[HSEsol] Pd2Au (space group I4/mmm), Cd substituting for Au, 1 in 9: DOS within ~0.4 eV of EF = 0.653 states/eV per atom
[HSE] monoclinic TlBrF (space group #6): calculated smallest direct gap = 2.66 eV, calculated band gap with SOC = 2.47 eV, calculated spin-orbit-corrected direct band-gap energy = 2.62 eV
[r²SCAN] orthorhombic LaPd2Al (space group #62): ρλ product along the least favorable axis = 27.6 ×10⁻¹⁶ Ω m²
[r²SCAN] hexagonal ScAg5 (space group #189) (remark: metallic, and in good metals electrons carry most of the heat): electronic thermal conductivity from the Wiedemann–Franz law at 300 K = 45 W/m-K, K/μ = 3.28, longitudinal elastic wave velocity (vl) = 3.93 km/s, vt = 1.83 km/s, Debye velocity = 2.06 km/s, Debye temperature TD = 235 K, minimum lattice thermal conductivity = 0.62 W/m-K
[r²SCAN] Mg2Zn2SeS3 (space group C2): static dielectric constant = 7.5
[r²SCAN] hexagonal CeNiAl (space group #189): V/N = 18.3 Å^3/atom
[r²SCAN] Y3MgZn2 (space group P4/mmm): crystallographic density Dx = 4.80 g/cc
[r2SCAN + SOC] orthorhombic Ag2HgGeSe2S2 (space group #42) (remark: The undoped crystal's own electrons and holes change the coefficient by 10 μV/K or more up to 10¹⁸ per cm³ at 300 K, up to 10¹⁹ at 600 K and up to 10²⁰ at 900 K, and the second set's often at heavier doping and lower temperature too. Those values, of which some even have their sign reversed, hang on the gap, and on giving electrons and holes the same relaxation time. r2SCAN usually makes a gap too narrow. HSE06 gives these bands a gap of 0.82 eV): S (undoped, 300 K) = -270 uV/K, S (undoped, 600 K) = -129 uV/K, S (undoped, 900 K) = -94 uV/K
[r2SCAN+U] cubic Mg3VO4 (space group #221): V 3d orbital occupancy per atom = 3.6, band center ε_3d − E_VBM of occupied V states = -1.31 eV, O 2p orbital occupancy per atom = 5.4, band center ε_2p − E_VBM of occupied O states = -5.33 eV
[r2SCAN+rVV10] SiO2 (001) [P4_32_12] deposited on monoclinic ScNbO4 (110): d_min (film–substrate) = 1.61 angstrom
[r2SCAN+rVV10 and r2SCAN] orthorhombic tin(II) sulfide (space group #36) (remark: signs depend on the cell's orientation): piezoelectric stress coefficient e15 = -0.95 C/m2, piezoelectric stress coefficient e24 = 0.76 C/m2, piezoelectric stress coefficient e31 = 0.27 C/m2, piezoelectric stress coefficient e32 = 0.32 C/m2, piezoelectric stress coefficient e33 = -1.94 C/m2
[r²SCAN] monoclinic Ba2Cu2Sn (space group #15): interband contribution to ε2 at 0.5 eV = 32, interband contribution to ε2 at 0.75 eV = 47, interband contribution to ε2 at 1 eV = 33, interband contribution to ε2 at 1.25 eV = 30, interband contribution to ε2 at 1.5 eV = 27, interband contribution to ε2 at 2 eV = 16
[r2SCAN+U shifted to the HSE06 gap] Ba2MnNbO6 (space group C2/c): static refractive index n(0) = 2.22, ε_inf = 4.95, RI at 589 nm = 2.34, long-wavelength birefringence = 0.027, refractive-index anisotropy at 589 nm = 0.051, direct optical absorption onset E_onset at 1 μm⁻¹ = 2.82 eV
[r²SCAN] cubic TiCoIrIn (space group #216): distance between the nearest cobalt and indium atoms = 2.70 angstrom, distance between the nearest titanium and cobalt atoms = 2.70 angstrom, distance between the nearest titanium and iridium atoms = 2.70 angstrom
[r2SCAN+rVV10] HfO2-SiO2 glass (molar ratio 58:42) (remark: a learned potential made the glass): harmonic heat capacity at 500 K = 0.429 J g⁻¹ K⁻¹, harmonic heat capacity at 600 K = 0.450 J g⁻¹ K⁻¹
[r2SCAN+rVV10] monoclinic TlHgBr3 (space group #11): m*_DOS,h = 1.6 m_0, NV (300 K) = 5.3e+19 per cm³, energy separation between the two highest valence bands = 0.00 eV
[r²SCAN] tetragonal Sr2MgPd4Sb3 (space group #115): Poisson ratio = 0.37, crystallographic density Dx = 7.21 g/cc, bulk modulus = 79.9 GPa
[SevenNet-l3i5 (machine-learned potential)] DyZnAl (space group P-62m): V/N = 20.3 Å^3/atom
[r2SCAN+rVV10] Pmmn TaNi3(001) on P4/nmm ThOTe(001): d_min (film–substrate) = 2.40 angstrom, interface dipole = 0.164 eV
[r²SCAN] tetragonal PbCeOS2 (space group #129): N(EF) including spin-orbit coupling = 0.82 per eV per atom
[r²SCAN] monoclinic Ag4Au5Zn (space group #10): formation enthalpy = -0.11 eV atom⁻¹
[r²SCAN] Cu2O3 (space group Fdd2): modulus of rigidity = 55.6 GPa, modulus of elasticity = 144 GPa, Poisson ratio = 0.30, crystallographic density Dx = 5.93 g/cc, bulk modulus = 100 GPa, universal anisotropy index A^U = 3.4
[r²SCAN] C14 TiZn2: Ti 3d orbital occupancy per atom = 3.1, EF-referenced center of mass of the occupied Ti 3d partial DOS = -1.33 eV, Zn 3d orbital occupancy per atom = 9.9, EF-referenced center of mass of the occupied Zn 3d partial DOS = -7.56 eV
[r²SCAN] Ba2P2O7 (space group Amm2): b-axis hole mass mh,b = 1.7 m_0, mh* along c = 1.8 m_0
[Boltzmann equation in r2SCAN, with Sc's mass set to 114.8] rhombohedral scandium carbodiimide (space group #167), temperature: 300, mass of: Sc, mass: 114.8: relative coherence contribution to the lattice thermal conductivity at 300 K (BTE, r2SCAN, one element's mass changed) = 8.23 %, Γ_4ph/Γ_total of heat-carrying phonons at 300 K (r2SCAN, BTE, mass of one element changed) = 34.2 %, mean free path above which phonons carry half of the heat at 300 K (Boltzmann transport equation, r²SCAN, altered mass for one element) = 19.2 nm, lattice thermal conductivity along the a axis at 300 K from the Boltzmann transport equation in r2SCAN with the atomic mass of one element changed = 3.69 W/m-K, κL along b at 300 K (r2SCAN, phonon BTE, modified mass for one element) = 3.69 W/m-K, lattice thermal conductivity along the c axis at 300 K (BTE, r2SCAN, one element's mass modified) = 5.99 W/m-K
[PET-OMat-S (machine-learned potential)] InAl2Sb3 (space group Imm2): average lattice thermal conductivity at 300 K = 14.41 W/m-K, orientation-averaged phonon thermal conductivity at 300 K for isotopically pure material = 14.54 W/m-K
[r2SCAN+rVV10] cubic SrCaAuAs (space group #216), at T = 300 K: percentage ratio of third-order to harmonic forces under classical thermal sampling = 23, percentage share of four-phonon interactions in the scattering of heat-conducting phonons = 14, tunnelling contribution as a percentage of thermal conductivity = 13
[r²SCAN] hexagonal ScHfAl (space group #194): calculated band gap with SOC = 0.00 eV
[r²SCAN] triclinic Y(HSO4)3·H2O (space group #2): energy above the ground-state hull = 0.0 meV/atom, atomization energy per atom = 4.43 eV atom⁻¹, crystallographic density Dx = 2.68 g/cc
[r²SCAN] tetragonal Ca2RhAu3Ge4 (space group #115): reflectance at 450 nm = 43 %, reflectance at 550 nm = 49 %, reflectance at 633 nm = 61 %, reflectance at 650 nm = 63 %
[GGA-PBEsol] K2H6PbO6 (space group R-3) (remark: doubtful: it relaxed to a cell whose proportions differ from the given one's by over 8%): lowest zone-center optical phonon frequency (negative if imaginary) = 76.14 cm^-1, mean electronic dielectric constant ε∞ = 3.228, long-wavelength index of refraction (isotropic average) = 1.797, extraordinary minus ordinary refractive index = 0.046
[r²SCAN] Li2Rh (space group P6/mmm): plasma frequency ωp = 6.15 eV, RMS Fermi velocity = 8.39 ×10⁵ m/s, ρ0λ product = 11.9 ×10⁻¹⁶ Ω m², minimum plasma energy ħω_p = 2.51 eV, maximum Drude plasma frequency = 10.05 eV, resistivity × MFP along the best axis = 4.52 ×10⁻¹⁶ Ω m²